We ran r²SCAN on Ti6Al2O (Fm-3m) and found that its energy above the hull (EAH) is 17 meV per atom, its atomisation energy per atom is 5.14 eV per atom, its DOS(E<sub>F</sub>) is 0.12 per eV per atom, its unrenormalized Sommerfeld coefficient γ<sub>0</sub> is 2.61 mJ/(mol K²) and its ρ is 4.40 g/cc.

When PdAu4In2 (Cmmm) is calculated with r²SCAN, the energy above the hull (EAH) is 19 meV per atom, the atomisation energy per atom is 3.47 eV per atom, the DOS(E<sub>F</sub>) is 0.36 per eV per atom, the unrenormalized Sommerfeld coefficient γ<sub>0</sub> is 5.95 mJ/(mol K²), the ρ is 13.8 g/cc and the ΔH<sub>f</sub> (incl. SOC) is -0.246 eV per atom.

We ran r²SCAN on CsW2O6 (Fd-3m) and found that its energy above the hull (EAH) is 28 meV per atom, its atomisation energy per atom is 6.09 eV per atom, its DOS(E<sub>F</sub>) is 0.49 per eV per atom, its unrenormalized Sommerfeld coefficient γ<sub>0</sub> is 10.53 mJ/(mol K²), its ρ is 7.19 g/cc and its ΔH<sub>f</sub> (incl. SOC) is -2.339 eV per atom.

We ran r²SCAN+rVV10 on La<sub>4</sub>GeAs<sub>2</sub>Te (P2/m, no. 10) and found that its energy above the hull (EAH) is 28 meV per atom, its atomisation energy per atom is 5.34 eV per atom, its DOS(E<sub>F</sub>) is 0.15 per eV per atom, its unrenormalized Sommerfeld coefficient γ<sub>0</sub> is 2.88 mJ/(mol K²), its ρ is 6.11 g/cc and its ΔH<sub>f</sub> (incl. SOC) is -1.643 eV per atom.